Simulation summary

According to PBEsol, TiPdNiAu (space group I-4m2, no. 119) has an elastic constant C13 of 157.5 GPa, an elastic constant C33 of 293.6 GPa, an elastic constant C44 of 102.5 GPa, a Poisson's ratio (Hill average) of 0.331, a longitudinal speed of sound in a polycrystal of 5.002 km/s and a transverse speed of sound in a polycrystal of 2.515 km/s. According to r2SCAN, Ca<sub>6</sub>ZnGa<sub>5</sub> (space group Cmmm, no. 65) has an interband ε2 (3 eV) of 8.4 and an interband ε2 (5 eV) of 4.5.